DFT results

Task: estimate the hybrid DFT (HSE06) result for LaPd2Cd (R-3m).
Answer: conventional cell volume (hexagonal axes, 12 atoms) 267.1 Å³

Task: estimate the PET-OMat-S (machine-learned potential) result for Ga5AlCu2Gd2 (Amm2, No. 38).
Answer: conventional cell volume 368.9 Å³, number of formula units Z 2 and volume per atom 18.44 Å³

Q: What does DFT (LDA) give for Ti2ZrN3 (P-3m1, No. 164)?
A: The conventional cell volume is 59.54 Å³ and the number of formula units Z is 1.

Q: What does DFT (PBE) give for VO2 (Imma, No. 74)?
A: The conventional cell volume (12 atoms) is 192.3 Å³.

Task: estimate the r2SCAN+rVV10 result for CsCu3S2 (C2/m).
Answer: conventional cell volume 459.8 Å³ and number of formula units Z 4

Task: estimate the DFT (r2SCAN) result for TaNd3O7 (C2221, No. 20).
Answer: conventional cell volume (Z = 4) 646.8 Å³

Q: What does DFT (r2SCAN) give for Rb2SiF6 (Fm-3m)?
A: The conventional cell volume is 592.9 Å³, the number of formula units Z is 4 and the volume per atom is 16.47 Å³.

Q: What does DFT (r2SCAN) give for In2CdRbP3 (P63/mmc, No. 194)?
A: The conventional cell volume (Z = 2) is 379.4 Å³.

Q: What does r2SCAN+rVV10 give for Bi2NaKRb4 (P-6m2, No. 187)?
A: The conventional cell volume is 362.5 Å³ and the number of formula units Z is 1.

Task: estimate the DFT (r2SCAN) result for Pd3NiY4Si2 (Cm, No. 8).
Answer: conventional cell volume 390.8 Å³ and number of formula units Z 2

Q: What does HSE06+D3(BJ) give for Nb3TiS8 (R3m, No. 160)?
A: The conventional cell volume (hexagonal axes) is 656.7 Å³ and the number of formula units Z is 3.

Q: What does rVV10 give for CdGeSe2 (P4mm)?
A: The conventional cell volume (Z = 1) is 102.5 Å³ and the volume per atom is 25.62 Å³.

Q: What does DFT (r2SCAN) give for MoMn4Ti (F-43m, No. 216)?
A: The conventional cell volume is 293.7 Å³ and the number of formula units Z is 4.

Q: What does r2SCAN+rVV10 give for SnAgLaSe3 (Cmcm, No. 63)?
A: The conventional cell volume is 631.9 Å³, the number of atoms in the cell is 24 and the volume per atom is 26.33 Å³.

Task: estimate the DFT (r2SCAN) result for BAlAs2 (P3m1, No. 156).
Answer: conventional cell volume (12 atoms) 217.9 Å³

Q: What does DFT (PBEsol) give for Co3Ni2 (C2/m)?
A: The conventional cell volume is 103.9 Å³, the number of atoms in the cell is 10 and the volume per atom is 10.39 Å³.